Computed values

r²SCAN+U gives PbNiPuO6 (P-31c) a mean atoms-in-molecules (AIM) basin volume for Pb of 14.2 Å^3, a mean atoms-in-molecules (AIM) basin volume for Ni of 8.5 Å^3, a mean atoms-in-molecules (AIM) basin volume for Pu of 13.6 Å^3 and a mean atoms-in-molecules (AIM) basin volume for O of 12.8 Å^3. r²SCAN and r²SCAN+rVV10 gives Mg3HgSe4 (P-43m) (remark: signs depend on the cell's orientation) a bare electronic contribution to r41 of -2.11 pm/V. r2SCAN meta-GGA predicts that Ba3CaMg8 (R3m) has a real permittivity ε′ at 633 nm of -12 and a dielectric loss factor ε″ at 633 nm wavelength of 8.0. r2SCAN meta-GGA gives Mn17Fe12 (I-43m) a density of electronic states at εF of 0.57 per eV per atom. r2SCAN meta-GGA gives tetragonal Sc2MgAu (P4/mmm) a mean atoms-in-molecules (AIM) basin volume for Sc of 13.3 Å^3, a mean atoms-in-molecules (AIM) basin volume for Mg of 9.3 Å^3 and a mean atoms-in-molecules (AIM) basin volume for Au of 38.9 Å^3. r2SCAN meta-GGA gives tetragonal MnFe (P4/nmm) an imaginary part of the interband dielectric function at 0.5 eV of 76, an imaginary part of the interband dielectric function at 0.75 eV of 88, an imaginary part of the interband dielectric function at 1 eV of 66, an imaginary part of the interband dielectric function at 1.25 eV of 40, an imaginary part of the interband dielectric function at 1.5 eV of 25 and an imaginary part of the interband dielectric function at 2 eV of 20. r²SCAN+rVV10 predicts that monoclinic C16H10Se4 (P21/c) has a density of states effective mass for electrons of 2.4 m_e, a Nc at 300 K of 9.1e+19 per cm³, a splitting between the lowest and second-lowest conduction bands of 0.08 eV, an effective mass (holes) of 7.3 m_e, a valence band DOS mass of 10 m_e and a 300 K effective density of valence-band states NV of 8.2e+20 per cm³. r2SCAN meta-GGA predicts that orthorhombic MgCuH3 (Ama2) has a mh* (∥ b) of 0.56 m_e, a mh* (∥ c) of 1.1 m_e and a m*h,a of 1.3 m_e. r2SCAN meta-GGA gives tetragonal HfTiTaPd (P4mm) a volume per atom of 17.6 A^3/atom. r2SCAN meta-GGA gives rhombohedral Sc2InN (R-3m) a volume-specific absorption cross-section σ_abs/V of a small sphere in H₂O (400–700 nm) of 18 μm²/μm³ and a volume-specific absorption cross-section σ_abs/V of a small sphere in H₂O (700–1350 nm) of 6.7 μm²/μm³. r²SCAN with HSE06 band edges gives Br on Se's site in ullmannite-type IrSbSe (P213) (in the growth that favours it most) (remark: further charges may be stable) a defect formation energy ΔHD,q (q = +1, EF = EV) of 0.38 eV and a defect formation energy ΔHD,q (q = 0, EF = EV) of 2.24 eV. HSE06 hybrid DFT gives monoclinic LiIn2S3I (Cm) a theoretical bandgap energy of 2.28 eV. r²SCAN+U gives triclinic TiV2O7 (P1) a theoretical density of 3.64 g/cm³ and an energy relative to competing phases of 70 meV atom⁻¹. r²SCAN+rVV10 predicts that CaSnSb2 (I4/mcm) has a 3d-projected local density of states at the Fermi level per eV per calcium atom of 0.10, a 5s-projected local density of states at the Fermi level per eV per tin atom of 0.079, a 5p-projected local density of states at the Fermi level per eV per tin atom of 0.073, a 5s-projected local density of states at the Fermi level per eV per antimony atom of 0.012 and a 5p-projected local density of states at the Fermi level per eV per antimony atom of 0.26. HSE06 hybrid DFT predicts that cubic NaSrHfNbO6 (F-43m) has a volume per atom of 13.0 A^3/atom. HSE06 on a learned potential's paths gives migration of the barium interstitial in orthorhombic Ba2Al6O11 (Pnnm) (ion charge: 2, path: the easiest) a migration barrier of 1.84 eV.